Simulation summary

[r2SCAN+U] Ni9O10Zn [P-1], temp. 600 K: κ_lat = 9.7 W/mK, κL (isotopically pure) = 9.8 W/mK, κ_lat (grain size 100 nm) = 6.8 W/mK, lattice thermal diffusivity = 2.3 mm²/s, constant-volume heat capacity = 4.26 MJ/(m³ K), heat-capacity-weighted anharmonic phonon linewidth as a percentage of frequency = 4.2
[r2SCAN+rVV10] C12H7CuN6O2 [P21]: magnetic moment = 0.00 μB per atom
[r2SCAN] Sr5Au2 [C2/c]: calculated E_gap = 0.00 eV
[r2SCAN+U] FeO8P2Ti [P1]: energy above hull (E_hull) = 19 meV atom⁻¹, density ρ = 3.32 g/cm3
[HSE06] CdGeMgO4 [P4122]: enthalpy of formation = -1.90 eV/atom
[r2SCAN] As2Ga2O7Rb2 [P-3m1]: conduction-band effective mass = 1.80 mₑ
[r2SCAN+U] iron(III) niobate [C2/m]: hole effective mass along the c axis = 3.8 mₑ, hole effective mass along b = 4.2 mₑ, effective hole mass mh along the reciprocal axis a* = 19 mₑ
[r2SCAN] AcAu2Si2Y [P-3m1]: average volume per atom = 22.8 Å³ per atom
[r2SCAN with HSE06 band edges] CuMgO4V [Cmcm], substitutional fluorine on the oxygen site, 8g site at (0.25, 0.02, 0.25), under growth conditions most favorable to the defect (remark: further charges may be stable): defect formation energy of the +1 charge state for EF at the valence band edge = 0.18 eV, defect formation energy of the 0 charge state for EF at the valence band edge = 1.62 eV, defect formation energy of the -1 charge state for EF at the valence band edge = 5.13 eV
[r2SCAN+U and HSE06] FFeO3Sr2 [P4/nmm]: high-frequency relative permittivity = 3.64, ionic part of the relative permittivity = 13.9, refraction index = 1.91, Δn = 0.163, below-bandgap Fresnel reflectance = 0.097, αe = 11.0 Å³ per formula unit
[r2SCAN] Ca2SbPO6 [Cmcm]: hole effective mass (harmonic mean over directions) = 3.191 mₑ
[r2SCAN] Ta8Rh [I4/mmm]: ΔSC = 0.20 meV, relative spread of the superconducting gap = 43 %, London magnetic penetration depth = 48 nm, coherence length = 320 nm, electronic heat capacity coefficient renormalised by electron-phonon coupling = 25 mJ/(K² mol of formula units), density of states at the Fermi level for both spins = 0.77 per eV per atom